DFT results

When EuBi$_2$O$_6$ (P$\bar{3}$1m) is calculated with DFT (r2SCAN), the E$_f$ is -1.55 eV/atom.
When SrRh5P3 (Cmcm) is calculated with DFT (r2SCAN), the E$_f$ is -0.87 eV/atom.
When C$_{11}$H$_{14}$CuN$_4$O$_7$ (P$\bar{1}$) is calculated with r²SCAN+rVV10, the E$_f$ is -0.49 eV/atom.
When MgBe5S2Te4 (P3m1) is calculated with hybrid DFT (HSE06), the E$_f$ is -0.65 eV/atom.
When Sn$_2$P$_2$Se$_6$ (P2$_1$/c) is calculated with BLYP (remark: it relaxed far from the starting structure), the E$_f$ is -0.21 eV/atom.
When Al4PAsSb2 (I-4) is calculated with PET-MAD-S 1.6 (machine-learned potential), the E$_f$ is -0.43 eV/atom.
When CrB-type NdPt is calculated with DFT (r2SCAN), the E$_f$ is -1.25 eV/atom. Experiment gives NdPt (phase not stated) a formation enthalpy of -208.8 kJ/mol, or -1.082 eV/atom (298 K, high temperature calorimetry).
We ran DFT (r2SCAN) on CsRhS$_2$ (R$\bar{3}$m) and found that its E$_f$ is -0.87 eV/atom.